1. copper(II) hexafluoroantimonate (CuSb2F12) (space group P-1, No. 2), (010) facet, 2 F (out of 6 F) termination above Sb, 4 F (out of 6 F) and Cu, from the bulk band edges: hybrid DFT (HSE06) conduction band minimum below the vacuum level 7.0 eV
2. (10-10)-oriented BiTiTaO6 surface (space group P-31c, No. 163), half a layer of Bi2O4 termination above TiTa, from the bulk band edges: hybrid DFT (HSE06) conduction band minimum below the vacuum level 3.0 eV
3. Y2Ru2O7 (space group Fd-3m), (100) surface, ending in half a plane of Y2Ru2 over O, from the bulk band edges: hybrid DFT (HSE06) conduction band minimum below the vacuum level 2.9 eV
4. (011)-oriented BaDy2NiO5 surface (space group Immm, No. 71), half a layer of Ba termination above O, from the bulk band edges: r2SCAN+U (remark: 4f levels left out) conduction band minimum below the vacuum level 0.3 eV
5. (11-20)-oriented RbDyO2 surface (space group R-3m, No. 166), film thickness 3.5 Å: DFT (PBEsol) conduction band minimum below the vacuum level 2.0 eV
6. (10-12)-oriented hexagonal BTO surface, 2 O termination above half a layer of Ba4O4, Ti and O, from the bulk band edges: hybrid DFT (HSE06) conduction band minimum below the vacuum level 2.8 eV [experiment: BaTiO3 (P4mm): surface electron affinity = 3.82 eV]
7. insoluble anhydrite (calcium sulfate), (001) facet, O termination above CaSO2, from the bulk band edges: DFT (r2SCAN) conduction band minimum below the vacuum level 0.8 eV
8. CsRb4Br5 (space group I4/mmm), (001) surface, 17.3 Å film: DFT (PBEsol) conduction band minimum below the vacuum level 1.6 eV